Computed values

Hf36Sn18GeP17 (P-3m1) | DFT-r2SCAN | volume of the unit cell (72 atoms): 1480 Å³ | volume per atom: 20.55 Å³
ZnTiN2 (Pna21) | DFT-r2SCAN | volume of the unit cell (16 atoms): 191.4 Å³ | volume per atom: 11.96 Å³
MgSi10C10 (R3m) | DFT-PBEsol | volume of the unit cell (hexagonal axes, 63 atoms): 664.7 Å³
Li7Ti2Al3 (P4mm) | DFT-r2SCAN | volume of the unit cell: 208.1 Å³ | number of formula units Z: 1 | volume per atom: 17.34 Å³
AgCaScF6 (P3) | PET-MAD-S 1.6 (machine-learned potential) | volume of the unit cell: 104.8 Å³ | number of formula units Z: 1
CuAg6Sn2 (P-62m) | DFT-r2SCAN | volume of the unit cell: 166.5 Å³ | number of atoms in the cell: 9 | volume per atom: 18.50 Å³
HfZrSi2O8 (C222) | DFT-PBEsol | volume of the unit cell: 271.8 Å³ | number of formula units Z: 2 | volume per atom: 11.32 Å³
Co (Fm-3m) | DFT-PBE | volume of the unit cell (4 atoms): 43.72 Å³ | volume per atom: 10.93 Å³
AgCo2O4 (P2/m) | r²SCAN+U | volume of the unit cell: 84.14 Å³ | number of formula units Z: 1 | volume per atom: 12.02 Å³
GaBNSb (P3m1) | PBE+D4 | volume of the unit cell (4 atoms): 60.68 Å³ | volume per atom: 15.17 Å³
CaB6 (Pm-3m) | optB88-vdW | volume of the unit cell: 70.70 Å³ | number of atoms in the cell: 7 | volume per atom: 10.10 Å³
Ge6Se2Te3S (C2) | DFT-PBEsol | volume of the unit cell (24 atoms): 571.1 Å³
Ti6CoCu (P-6m2) | DFT-PBE | volume of the unit cell: 123.2 Å³ | number of formula units Z: 1
TaNbNi4Al6 (I4/mmm) | DFT-HSE06 | volume of the unit cell: 319.3 Å³ | number of atoms in the cell: 24 | volume per atom: 13.30 Å³
BiPS4 (Ibca) | HSE06+D3 | volume of the unit cell (Z = 16): 2176 Å³ | volume per atom: 22.67 Å³
chalcopyrite CuGaSe2 (I-42d) | DFT-r2SCAN | volume of the unit cell (Z = 4): 349.4 Å³